Computed values

1. Cu3TaTe4 (space group P-43m): r²SCAN+rVV10 conventional cell volume (8 atoms) 205.7 Å³
2. Na2Ag2GeSn (space group P-6m2, No. 187): PBEsol+SOC cell volume V 121.5 Å³, number of formula units Z 1
3. magnesium indium sulfide (space group P4122, No. 91): r²SCAN+rVV10 unit-cell volume (Z = 4) 616.8 Å³
4. Mg2TiSiO6 (space group R3, No. 146): GGA-PBEsol volume of the conventional unit cell (hexagonal axes) 284.6 Å³, number of formula units Z 3
5. HfCrN2 (space group P4/mmm, No. 123): PET-OMat-S (machine-learned potential) conventional cell volume (Z = 1) 42.37 Å³
6. Pb2HfNbSe6 (space group P4/mmm, No. 123): r2SCAN meta-GGA conventional cell volume 268.2 Å³, number of formula units Z 1, volume per atom 26.82 Å³
7. VCo3Ga4 (space group P4/mmm, No. 123): HSE06 hybrid DFT unit cell volume (Z = 1) 96.21 Å³
8. VZnHgGa (space group Pmmm, No. 47): GGA-PBEsol volume of the unit cell 61.39 Å³, number of atoms in the cell 4
9. KZnSb2 (space group P4/nmm, No. 129): r²SCAN+rVV10 unit-cell volume (Z = 2) 232.9 Å³, volume per atom 29.11 Å³
10. ordered Hf0.5Zr0.5C (space group R-3m, No. 166): GGA-PBE unit cell volume (hexagonal axes, 12 atoms) 153.6 Å³, volume per atom 12.80 Å³
11. SrYAl3Ga (space group R3m, No. 160): DFT-LDA unit cell volume (hexagonal axes) 364.9 Å³, number of atoms in the cell 18
12. ilmenite-type zinc metastannate: MACE-MPA-0+D3(BJ) (machine-learned potential) unit cell volume (hexagonal axes) 349.6 Å³, number of formula units Z 6
13. cubic magnesium silicide: r²SCAN0 unit-cell volume (Z = 4) 252.8 Å³
14. Zr3Co5B2 (space group P4/mbm, No. 127): r2SCAN meta-GGA volume of the unit cell 249.8 Å³, number of formula units Z 2
15. Ti2V3Cr (space group R-3m, No. 166): MACE-MPA-0 (machine-learned potential) (remark: doubtful: it relaxed to a cell whose proportions differ from the given one's by over 8%) volume of the unit cell (hexagonal axes) 263.9 Å³, number of atoms in the cell 18
16. B2 TiPd (space group Pm-3m, No. 221): MEAM (force field) unit-cell volume (Z = 1) 31.21 Å³
17. U4Al7Si5 (space group I4/mmm): r2SCAN meta-GGA cell volume V (Z = 4) 1171 Å³, volume per atom 18.30 Å³
18. Co2Cu (space group I4/mmm, No. 139): MACE-MPA-0 (machine-learned potential) cell volume (Z = 2) 68.02 Å³, volume per atom 11.34 Å³
19. Sb3AsTe2 (space group P-3m1, No. 164): r²SCAN+rVV10 unit cell volume 1083 Å³, number of formula units Z 6, volume per atom 30.09 Å³
20. LuAu2 (space group I4/mmm): HSE06+D3 unit cell volume 113.8 Å³, number of atoms in the cell 6
21. Zr2Co21B6 (space group Fm-3m): GGA-PBE unit cell volume 1184 Å³, number of atoms in the cell 116, volume per atom 10.21 Å³
22. BaBiO3 (space group Pm-3m): r2SCAN meta-GGA unit cell volume (Z = 1) 83.71 Å³, volume per atom 16.74 Å³
23. W5Al2C4 (space group R3m, No. 160): r2SCAN meta-GGA unit cell volume (hexagonal axes) 395.3 Å³, number of atoms in the cell 33
24. AuAgF6 (space group R-3): SevenNet-l3i5+D3(BJ) (machine-learned potential) cell volume V (hexagonal axes) 363.9 Å³, number of formula units Z 3, volume per atom 15.16 Å³
25. vacancy-ordered double perovskite rubidium hexachlorotitanate (space group Fm-3m, No. 225): HSE06 hybrid DFT unit cell volume (36 atoms) 1039 Å³, volume per atom 28.86 Å³
26. PbSnTe2 (space group R-3m, No. 166): GGA-PBEsol unit cell volume (hexagonal axes, 12 atoms) 387.3 Å³
27. Ti4Cu2Ga5 (space group P2/m, No. 10): r2SCAN meta-GGA unit cell volume 165.2 Å³, number of atoms in the cell 11
28. In3GaNAs3 (space group Cm, No. 8): r2SCAN meta-GGA conventional cell volume 374.3 Å³, number of formula units Z 2
29. CaMgPtGe2 (space group I-4m2, No. 119): SOGGA11 volume of the conventional unit cell (10 atoms) 202.2 Å³
30. Zn3Ti2N4 (space group I4/mmm, No. 139): r2SCAN meta-GGA unit cell volume (18 atoms) 187.6 Å³
31. SnTiGe2Te2 (space group P4mm): GGA-PBEsol volume of the unit cell (6 atoms) 131.2 Å³
32. ReSSe (space group R3m, No. 160): PBE+D3(BJ) volume of the unit cell (hexagonal axes, Z = 3) 162.4 Å³, volume per atom 18.04 Å³